{"compound": "orthorhombic Bi2GeO5", "space_group": "Cmc21", "system": "n-type conduction", "method": "HSE06 + SOC", "Seebeck coefficient α for a doping density of 1e+18/cm³ at 300 K [uV/K]": -445, "Seebeck coefficient α for a doping density of 1e+19/cm³ at 300 K [uV/K]": -252, "Seebeck coefficient α for a doping density of 1e+20/cm³ at 300 K [uV/K]": -97, "Seebeck coefficient α for a doping density of 1e+21/cm³ at 300 K [uV/K]": -14}
{"compound": "cubic Pd3Bi2S2", "space_group": "I213", "system": "free holes", "method": "r2SCAN + SOC", "remark": "The undoped crystal's own electrons and holes change the coefficient by 10 μV/K or more up to 10²¹ per cm³ at 300 K, up to 10²¹ at 600 K and up to 10²¹ at 900 K, and the second set's often at heavier doping and lower temperature too. Those values, of which some even have their sign reversed, hang on the overlap, and on giving electrons and holes the same relaxation time. r2SCAN can close a real gap", "Seebeck coefficient α for a doping density of 1e+18/cm³ at 300 K [uV/K]": -2, "Seebeck coefficient α for a doping density of 1e+19/cm³ at 300 K [uV/K]": -2, "Seebeck coefficient α for a doping density of 1e+20/cm³ at 300 K [uV/K]": -2, "Seebeck coefficient α for a doping density of 1e+21/cm³ at 300 K [uV/K]": 0}
{"compound": "triclinic SrBi2B4O10", "space_group": "P-1", "system": "n-type conduction", "method": "HSE06 + SOC", "remark": "The electrons are so heavy that they may hop rather than move in bands, which the calculation assumes", "Seebeck coefficient α for a doping density of 1e+18/cm³ at 300 K [uV/K]": -686, "Seebeck coefficient α for a doping density of 1e+19/cm³ at 300 K [uV/K]": -488, "Seebeck coefficient α for a doping density of 1e+20/cm³ at 300 K [uV/K]": -290, "Seebeck coefficient α for a doping density of 1e+21/cm³ at 300 K [uV/K]": -90}
{"compound": "rhombohedral ScAlCO", "space_group": "R-3m", "system": "free holes", "method": "r2SCAN + SOC", "remark": "The undoped crystal's own electrons and holes change the coefficient by 10 μV/K or more up to 10¹⁸ per cm³ at 600 K and up to 10¹⁹ at 900 K, and the second set's often at heavier doping and lower temperature too. Those values hang on the gap, and on giving electrons and holes the same relaxation time. r2SCAN usually makes a gap too narrow. HSE06 gives these bands a gap of 1.18 eV", "Seebeck coefficient α for a doping density of 1e+18/cm³ at 300 K [uV/K]": 547, "Seebeck coefficient α for a doping density of 1e+19/cm³ at 300 K [uV/K]": 350, "Seebeck coefficient α for a doping density of 1e+20/cm³ at 300 K [uV/K]": 156, "Seebeck coefficient α for a doping density of 1e+21/cm³ at 300 K [uV/K]": 23}